Simulation summary

Compound	Symmetry	Method	Result
rhombohedral Hf12AgC8S8	R-3m	r²SCAN	unit cell volume (hexagonal axes, Z = 3) 1429 Å³; volume per atom 16.43 Å³
monoclinic Ca4Mg2Co3Rh	C2	GGA-PBEsol	volume of the conventional unit cell (Z = 2) 404.9 Å³
monoclinic TaTi2Se6	C2/m	r2SCAN+rVV10	cell volume (Z = 2) 398.2 Å³
tetragonal Li3MgTl4	P-4m2	PET-OMAD-S (machine-learned potential)	conventional cell volume 180.6 Å³; number of atoms in the cell 8
rhombohedral ordered ZnS0.75Se0.25	R3m	Stillinger-Weber (force field)	unit cell volume (hexagonal axes, 24 atoms) 494.4 Å³
BaGa2Ge2O8	P21/c	r2SCAN+D4	unit-cell volume (52 atoms) 810.2 Å³; volume per atom 15.58 Å³
orthorhombic FeIrP	Pnma	r²SCAN	unit cell volume 158.2 Å³; number of formula units Z 4
SnSiO4	P321	SevenNet-l3i5 (machine-learned potential)	unit-cell volume 239.1 Å³; number of atoms in the cell 12
AlTi4N3 MAX phase	-	RPBE	unit cell volume 185.6 Å³; number of atoms in the cell 16; volume per atom 11.60 Å³
211 MAX phase Ta2AlC	-	BLYP	volume of the conventional unit cell (8 atoms) 119.2 Å³
tetragonal ordered Mg0.4Cd0.6S	I-4m2	r²SCAN	cell volume 484.9 Å³; number of atoms in the cell 20
orthorhombic ordered Hf0.5Ti0.5Nb4	Cmmm	PET-MAD-S 1.6 (machine-learned potential)	conventional cell volume 369.5 Å³; number of atoms in the cell 20; volume per atom 18.47 Å³
orthorhombic Mn3Zn2Al	Cmmm	GGA-PBEsol	cell volume 152.6 Å³; number of formula units Z 2; volume per atom 12.72 Å³
tetragonal Ni5PdAl2	P4/mmm	r²SCAN	volume of the unit cell (8 atoms) 92.80 Å³; volume per atom 11.60 Å³
tetragonal Fe2HfF8	I-42m	r²SCAN	unit-cell volume 258.0 Å³; number of atoms in the cell 22
VPd	P4/mmm	GGA-PBEsol	cell volume (2 atoms) 27.22 Å³